Computed values

kotulskite (palladium monotelluride) in No. 194, (101̄0) slab, 14.4 Å film / GGA-PBEsol / electronic DOS in a window of about ±0.2 eV centered on the Fermi energy 0.476 states/eV per atom
orthorhombic AuLaBaTeSe₂ in No. 63, Vac_La / HSE06 (remark: further charges may be stable) / (+/3-) level relative to the valence band maximum 0.39 eV / (+/3-) level's depth below the conduction band minimum 1.37 eV
orthorhombic PtIrMo₂ (001) in No. 51 / r²SCAN / WF 5.09 eV
orthorhombic Cu₂SF in No. 74 / r²SCAN / resistivity–mean free path product along the worst axis 56.0 ×10⁻¹⁶ Ω m²